Simulation summary

compound; symmetry; system; method; remark; result
tetragonal RhNiScSi₃; I4/mmm; -; r2SCAN; -; N(EF) 0.34 per eV per atom
orthorhombic Mo₄Gd₄O₁₁(010) surface; Pbam; top layer Gd, then Gd and 4 O, from the bulk band edges; r2SCAN+U; -; conduction band minimum below the vacuum level 0.53 eV
orthorhombic MnLiCs₂O₄; Cmc2₁; -; r2SCAN+U shifted to the HSE06 gap; -; "lowest photon energy with direct absorption coefficient α_dir ≥ 1 μm⁻¹ 3.77 eV; calculated onset–gap separation (E_onset − E_gap) 0.08 eV; lowest photon energy with direct absorption coefficient α_dir ≥ 10 μm⁻¹ 3.89 eV; 589 nm absorption coefficient due to k-conserving transitions 0.00 per μm; maximum theoretical PV efficiency for a 0.5-micrometer-thick absorber (direct absorption only) 0.3 %"
orthorhombic MgCaSrSbP; Cmc2₁; -; r2SCAN+rVV10; -; "root-mean-square displacement of magnesium atoms along a at 298 K 0.095 Å; rms displacement of Mg along the b axis at 298 K 0.098 Å; rms thermal displacement of Mg atoms parallel to c at 298 K 0.108 Å; root-mean-square displacement of antimony atoms along a at 298 K 0.090 Å; rms displacement of Sb along the b axis at 298 K 0.096 Å; rms thermal displacement of Sb atoms parallel to c at 298 K 0.094 Å"
monoclinic ordered Mg₀.₅Zn₀.₅Se; Cm; praseodymium substituting for zinc (PrZn), lattice site 2a (0.49 0 0.49), growth environment most favourable for its incorporation; r2SCAN+rVV10 with HSE06 band edges; further charges may be stable; "formation energy E_f of the defect with charge +1 for a Fermi level at the top of the valence band -0.08 eV; formation energy E_f of the defect with charge -1 for a Fermi level at the top of the valence band 5.70 eV; formation energy E_f of the defect with charge -2 for a Fermi level at the top of the valence band 9.58 eV"
hexagonal Ru₁₂Ca₂P₇; P6̄; -; r2SCAN; -; "shear modulus G 97.3 GPa; Young's modulus 255 GPa; Poisson's ratio σ 0.31; ρ 8.40 g cm⁻³; bulk modulus of elasticity 220 GPa; universal anisotropy index A^U 0.33"
loellingite FeAs₂(101)/tetragonal Ba₂SnO₄(001) interface; -; -; r2SCAN+rVV10 with HSE06 band edges; -; "valence band offset of FeAs₂ with respect to Ba₂SnO₄ 2.67 eV; conduction band offset of FeAs₂ with respect to Ba₂SnO₄ -0.432 eV"
Y25Sb5Se19Cl; C2; -; r2SCAN; -; density of states within about 0.4 eV of the Fermi energy 0.476 states/eV per atom
BaTiS3; Pnma; -; r2SCAN; -; E_f -1.90 eV per atom
monoclinic AuBrF₂; C2/m; -; HSE06; -; "calculated minimum direct band gap 2.73 eV; calculated Eg^SOC 2.65 eV; calculated SOC-corrected minimum direct gap 2.73 eV"
tetragonal Y₂PbO₂; I4/mmm; -; r2SCAN; -; E_f -2.80 eV per atom
orthorhombic Os₂LaLi₂O₇(100) surface; Cmc2₁; -; r2SCAN; -; specific surface energy 0.75 J/m2
Ba2PtBi2; C2/m; -; r2SCAN+rVV10; -; E_f -0.92 eV per atom
tetragonal Al₃GaAu₄La₂; P4̄m2; -; r2SCAN; -; "electron occupation of the 5d subshell per lanthanum atom 2.2; occupied La 5d band center relative to the Fermi level -2.31 eV; electron occupation of the 4f subshell per lanthanum atom 0.1; occupied La 4f band center relative to the Fermi level -1.97 eV; electron occupation of the 5d subshell per gold atom 9.5; occupied Au 5d band center relative to the Fermi level -5.33 eV"
orthorhombic Ni₂Sc₂Ge; Immm; under biaxial strain of +3% in the (010) plane; HSE03; without LO-TO splitting; highest phonon wavenumber at q = 0 (without LO–TO splitting) 270 1/cm
orthorhombic InCa₃P₃; Pnma; phosphorus vacancy (VP), multiplicity 4, Wyckoff letter c, fractional position 0.25, 0.25, 0.63; r2SCAN with HSE06 band edges; further charges may be stable; "zero-phonon line energy E_ZPL for capture of an electron by the defect with charge +3 1.40 eV; relaxation energy for electron capture in charge state +3 0.49 eV; average phonon energy for electron capture in charge state +3 19 meV; classical energy barrier to non-radiative electron capture by the defect in charge state +3 0.42 eV; photoluminescence peak energy for radiative recombination of a conduction-band electron with the defect in charge state +3 0.91 eV; full width at half maximum of the emission band at 300 K for electron capture at charge +3 0.38 eV"
tetragonal IrHf₄Si; P4/mcc; -; r2SCAN; -; mean atomic volume 19.2 A^3/atom
orthorhombic barium disilicate; Pnma; -; r2SCAN; -; "shortest Si–O bond length 1.58 Å; shortest Ba–O bond length 2.60 Å"
rhombohedral Al₇Co₂Y₃; R3̄m; -; r2SCAN; -; total magnetic moment per atom 0.20 Bohr magnetons per atom
hexagonal lanthanum monotelluride; P6₃/mmc; -; r2SCAN+rVV10; -; "optical reflectivity R at 450 nm 27 %; optical reflectivity R at 550 nm 19 %; optical reflectivity R at 633 nm 23 %; optical reflectivity R at 650 nm 26 %"
trigonal PbKAsCl₆; P312; -; r2SCAN+rVV10; -; "mean Bader atomic volume of potassium 21.8 Å³; mean Bader atomic volume of lead 24.6 Å³; mean Bader atomic volume of arsenic 14.0 Å³; mean Bader atomic volume of chlorine 34.2 Å³"
tetragonal AgRhLa₂C; P4/mmm; -; r2SCAN; -; "unscreened plasma frequency 3.82 eV; root mean square (RMS) electron velocity on the Fermi surface 5.71 ×10⁵ m/s; product of resistivity and mean free path 20.0 ×10⁻¹⁶ Ω m²; smallest intraband plasma frequency 3.65 eV; largest principal plasma frequency 4.12 eV; product of bulk resistivity and mean free path (ρ0λ) along the optimal axis 17.9 ×10⁻¹⁶ Ω m²"
crystalline Mo₃Ni/a-Al₂O₃ interface, with 2 O/nm² at the interface; -; -; r2SCAN with HSE06 band edges; "a learned potential made the glass; doubtful"; p-type barrier height 3.963 eV
Zr2Mn2Sn; Cmmm; -; r2SCAN; -; "magnitude of the Mn quadrupole coupling constant 18.6 MHz; position of the highest-frequency peak in the manganese NQR spectrum 5.12 MHz; zz component of the Sn electric-field-gradient tensor in its principal axis system 15.3 ×10²¹ V/m²; asymmetry parameter of the electric field gradient at Sn 0.13"
TaNbMo2; F-43m; -; r2SCAN; -; density of states at the Fermi energy including spin-orbit interaction 0.64 per eV per atom
SnTe2; I-42d; -; r2SCAN shifted to the HSE06 gap with spin–orbit coupling; -; "n(0) 3.24; electronic contribution to the dielectric constant 10.5; index of refraction at 589 nm 3.52; birefringence Δn at long wavelengths 0.022; birefringence at 589 nm 0.632; lowest photon energy with direct absorption coefficient α_dir ≥ 1 μm⁻¹ 1.35 eV"
hexagonal titanium trialuminide; P6₃/mmc; -; r2SCAN; -; energy below which phonons contribute half of the electrical resistivity at 77 K 21 meV
tetragonal HfCN₂F₂; P4/mmm; -; r2SCANh; -; "calculated minimum direct band gap 3.61 eV; calculated Eg^SOC 3.49 eV; ρ 3.84 g cm⁻³; energy relative to the most stable decomposition products 121 meV per atom"
monoclinic SnGaSc₂; P2₁/m; -; r2SCAN; metallic, and in good metals electrons carry most of the heat; "B/G 1.67; compressional wave velocity 5.21 km s⁻¹; transverse elastic wave velocity vt 3.01 km s⁻¹; average sound velocity 3.34 km s⁻¹; Debye characteristic temperature 355 K; glass limit of κ_lat 0.80 W/(m K)"
rhombohedral Pt₁₂Th; R3̄m; -; r2SCAN; -; total magnetic moment per atom 0.00 Bohr magnetons per atom
SnHgSe2; R3m; -; r2SCAN+D3(BJ); -; calculated E_gap 0.55 eV
tetragonal Be₂GeS₄; I4̄; temperature: 300; Boltzmann equation in r2SCAN+rVV10; -; "isotropically averaged lattice contribution to the thermal conductivity at 300 K (vdW-corrected r2SCAN) 24.8 W/(m K); smallest principal value of the lattice thermal conductivity tensor at 300 K from the Boltzmann transport equation with r²SCAN 23.41 W/(m K); κph anisotropy ratio (max/min, 300 K, r2SCAN-BTE) 1.09; r2SCAN Boltzmann-equation mean phonon linewidth relative to frequency at 300 K 0.55 %; relative coherence contribution to the lattice thermal conductivity at 300 K (BTE, r2SCAN) 0.28 %"